formula, symmetry, theory, result
Li2Mg2BN3, P-4m2, DFT-r2SCAN, cell volume V 92.80 Å³; number of formula units Z 1
Al3Ga2N6Sc, #8, DFT-PBE, volume of the conventional unit cell (24 atoms) 279.3 Å³; volume per atom 11.64 Å³
MgHfZn2, R3m, DFT-r2SCAN, "cell volume V (hexagonal axes, 60 atoms) 1050 Å³"
LuNbS4, C2/c, DFT-PBEsol, unit-cell volume (Z = 4) 483.9 Å³
AcHgTl, #186, r2SCAN+rVV10, volume of the unit cell (6 atoms) 180.2 Å³; volume per atom 30.03 Å³
zinc-blende ZnS, F-43m, AM05, unit cell volume 158.6 Å³; number of formula units Z 4; volume per atom 19.83 Å³
HPRbSc, #186, PET-OMAD-S+D3(BJ) (machine-learned potential), conventional cell volume 192.3 Å³; number of atoms in the cell 8
Pt2Sn3, #194, PET-OMAD-S (machine-learned potential), unit cell volume 213.0 Å³; number of formula units Z 2